Simulation summary

SnGe(PO₄)₂ (C2/m); r2SCAN meta-GGA; average electron effective mass: 0.57 m_e
BaAg₂SiTeS₂Se (P1); r2SCAN meta-GGA; average electron effective mass: 0.50 m_e